Computed values

Calculations on EuCuSeF (space group P4/nmm) with r²SCAN yield a magnetic moment of 7.0 μB/formula unit.
With r2SCAN+U, we obtain for BiNiAtO<sub>6</sub> (space group P-31c) a total spin moment per formula unit of 0.00 μB.